First-principles data

BaRhIn (P2₁3, No. 198) | r2SCAN | zz component of the Ba electric-field-gradient tensor in its principal axis system: 0.22 ×10²¹ V/m² | Ba quadrupolar asymmetry parameter ηQ: 0.00 | absolute value of eQV_zz/h at the barium nucleus: 1.25 MHz | max. NQR freq. (Ba): 0.626 MHz | zz component of the Rh electric-field-gradient tensor in its principal axis system: 4.25 ×10²¹ V/m² | Rh quadrupolar asymmetry parameter ηQ: 0.00
AuCr₄Se₈ (F4̄3m, No. 216) | r2SCAN | zz component of the Au electric-field-gradient tensor in its principal axis system: 0.00 ×10²¹ V/m² | zz component of the Cr electric-field-gradient tensor in its principal axis system: 0.12 ×10²¹ V/m² | Cr quadrupolar asymmetry parameter ηQ: 0.00 | absolute value of eQV_zz/h at the chromium nucleus: 0.442 MHz | max. NQR freq. (Cr): 0.221 MHz
ScFe3Co8Ga4 (R-3m) | r2SCAN | zz component of the Sc electric-field-gradient tensor in its principal axis system: -0.35 ×10²¹ V/m² | Sc quadrupolar asymmetry parameter ηQ: 0.00 | absolute value of eQV_zz/h at the scandium nucleus: 1.87 MHz | max. NQR freq. (Sc): 0.401 MHz
Y12MgCo5 (Immm) | r2SCAN | zz component of the Mg electric-field-gradient tensor in its principal axis system: 0.20 ×10²¹ V/m² | Mg quadrupolar asymmetry parameter ηQ: 0.77 | absolute value of eQV_zz/h at the magnesium nucleus: 0.978 MHz | max. NQR freq. (Mg): 0.268 MHz
Pb₃As₂Te₂S₄ (R3̄m, No. 166) | r2SCAN+rVV10 | zz component of the As electric-field-gradient tensor in its principal axis system: -1.80 ×10²¹ V/m² | As quadrupolar asymmetry parameter ηQ: 0.00 | absolute value of eQV_zz/h at the arsenic nucleus: 13.5 MHz | max. NQR freq. (As): 6.77 MHz | zz component of the Te electric-field-gradient tensor in its principal axis system: -13.0 ×10²¹ V/m² | Te quadrupolar asymmetry parameter ηQ: 0.00
Fr₄RbHg₃F₁₂ (Im3̄m, No. 229) | r2SCAN | zz component of the Fr electric-field-gradient tensor in its principal axis system: 10.4 ×10²¹ V/m² | Fr quadrupolar asymmetry parameter ηQ: 0.00 | zz component of the Rb electric-field-gradient tensor in its principal axis system: 0.00 ×10²¹ V/m²
Tm₃Ni₆Ga₂ (Im3̄m, No. 229) | r2SCAN | zz component of the Ni electric-field-gradient tensor in its principal axis system: -3.19 ×10²¹ V/m² | Ni quadrupolar asymmetry parameter ηQ: 0.01 | absolute value of eQV_zz/h at the nickel nucleus: 12.5 MHz | max. NQR freq. (Ni): 6.26 MHz | zz component of the Ga electric-field-gradient tensor in its principal axis system: 5.51 ×10²¹ V/m² | Ga quadrupolar asymmetry parameter ηQ: 0.00
Ag₂HgSnTe₂S₂ (Fmm2, No. 42) | r2SCAN+rVV10 | zz component of the S electric-field-gradient tensor in its principal axis system: 10.0 ×10²¹ V/m² | S quadrupolar asymmetry parameter ηQ: 0.11 | absolute value of eQV_zz/h at the sulfur nucleus: 16.8 MHz | max. NQR freq. (S): 8.42 MHz
K₂Y₂Sb₂S₉ (Pba2, No. 32) | r2SCAN | zz component of the Sb electric-field-gradient tensor in its principal axis system: -16.4 ×10²¹ V/m² | Sb quadrupolar asymmetry parameter ηQ: 0.35 | absolute value of eQV_zz/h at the antimony nucleus: 215 MHz | max. NQR freq. (Sb): 63.1 MHz
Ca₃Ag₈Bi (R3m, No. 160) | r2SCAN | zz component of the Bi electric-field-gradient tensor in its principal axis system: -2.37 ×10²¹ V/m² | Bi quadrupolar asymmetry parameter ηQ: 0.00 | absolute value of eQV_zz/h at the bismuth nucleus: 24.2 MHz | max. NQR freq. (Bi): 4.03 MHz
K₃LuAs₂ (Ibam, No. 72) | r2SCAN+rVV10 | zz component of the Lu electric-field-gradient tensor in its principal axis system: -12.8 ×10²¹ V/m² | Lu quadrupolar asymmetry parameter ηQ: 0.16 | absolute value of eQV_zz/h at the lutetium nucleus: 1083 MHz | max. NQR freq. (Lu): 232 MHz | zz component of the As electric-field-gradient tensor in its principal axis system: 4.92 ×10²¹ V/m² | As quadrupolar asymmetry parameter ηQ: 0.00
PtB2S4O16 (P-1) | r2SCAN+rVV10 | zz component of the B electric-field-gradient tensor in its principal axis system: 0.174 ×10²¹ V/m² | B quadrupolar asymmetry parameter ηQ: 0.58 | absolute value of eQV_zz/h at the boron nucleus: 0.171 MHz | max. NQR freq. (B): 0.090 MHz